Simulation summary

Compound, Symmetry, Functional, Result
TaBr3Cl, No. 12, hybrid DFT (HSE06), volume of the unit cell 691.6 Å³; number of atoms in the cell 20
InB3N4, No. 156, hybrid DFT (HSE06), unit-cell volume 62.92 Å³; number of atoms in the cell 8
CuNa5O4, No. 12, r2SCAN+D3(BJ), cell volume (20 atoms) 268.7 Å³
SnO2, No. 137, DFT (r2SCAN), unit-cell volume 68.61 Å³; number of atoms in the cell 6
RhIr3Nb4, No. 47, PET-OMat-S (machine-learned potential), volume of the conventional unit cell (Z = 1) 129.2 Å³; volume per atom 16.15 Å³
Nb6Si, R-3m, DFT (r2SCAN), unit-cell volume (hexagonal axes) 363.3 Å³; number of atoms in the cell 21
ZnBaCl2F2, No. 36, DFT (r2SCAN), cell volume (24 atoms) 478.1 Å³
Al3InAs4, No. 215, DFT (LDA), volume of the conventional unit cell 188.1 Å³; number of formula units Z 1
MgPb2SSe2, No. 71, MACE-MPA-0 (machine-learned potential), volume of the conventional unit cell (Z = 2) 317.0 Å³; volume per atom 26.42 Å³
Al2GeS, No. 122, DFT (PBEsol), volume of the unit cell (Z = 4) 348.8 Å³
ordered Ta2Al0.5Ga0.5, No. 65, OFR2, cell volume V (12 atoms) 203.0 Å³
PrEu2O3, P-3m1, DFT (r2SCAN), cell volume V (6 atoms) 96.36 Å³
Ba2SrTi2O7, I4/mmm, DFT (r2SCAN), volume of the unit cell 332.9 Å³; number of formula units Z 2; volume per atom 13.87 Å³
ordered LuGa0.5Al0.5O3, No. 146, DFT (r2SCAN), conventional cell volume (hexagonal axes) 338.2 Å³; number of atoms in the cell 30
CaLa(O2)2F, Pnma, DFT (r2SCAN), conventional cell volume 368.5 Å³; number of formula units Z 4
In8CuAu, No. 21, PET-OMat-S (machine-learned potential), unit cell volume 502.9 Å³; number of atoms in the cell 20